Compound & Symmetry & System & Theory & Result \\
\hline
PtAlO4 & I41md & - & r2SCAN & shear modulus μ 115 GPa; Young's modulus 299 GPa; negative ratio of transverse to axial strain 0.30; calculated density 8.03 g cm⁻³; bulk modulus 243 GPa; universal elastic anisotropy index 1.7 \\
K3NaSe2 & P21/m & - & r2SCAN+rVV10 & calculated density 2.73 g cm⁻³; formation energy with respect to competing phases 4 meV atom⁻¹; energy of cohesion 2.85 eV atom⁻¹ \\
Al1 In1 S6 W1 & P-31c, No. 163 & - & LDA & electronic density of states near the Fermi level (within about 0.4 eV) 0.336 states/eV per atom \\
Ti2GaN & P63/mmc & W substituting for Ti, 1 in 16 & vdW-DF-cx & electronic density of states near the Fermi level (within about 0.4 eV) 0.442 states/eV per atom \\
Bi1 In1 Te2 & R3m, No. 160 & - & r2SCAN+rVV10 & calculated band gap in the presence of spin-orbit coupling 0.00 eV \\
TiPdAu4 & C2/m & - & r2SCAN & elastic stiffness C46 -15.4 GPa \\
Al1 Li1 P2 S6 & C2/c, No. 15 & holes & HSE06+SOC & Seebeck coefficient at 900 K and a carrier concentration of 1e+18 cm⁻³ 766 μV K⁻¹; Seebeck coefficient at 900 K and a carrier concentration of 1e+19 cm⁻³ 568 μV K⁻¹; Seebeck coefficient at 900 K and a carrier concentration of 1e+20 cm⁻³ 370 μV K⁻¹; Seebeck coefficient at 900 K and a carrier concentration of 1e+21 cm⁻³ 177 μV K⁻¹ \\
Ag1 Eu1 O4 Ti1 & Pbcm, No. 57 & - & r2SCAN & solar absorptance α$_s$ (opaque) 83 %; T$_{lum}$ (film thickness 10 nm) 86 %; hyperbolic window width 0.00 eV; avg. Im ε$_{inter}$ for λ from 800 to 2500 nm 1.6 \\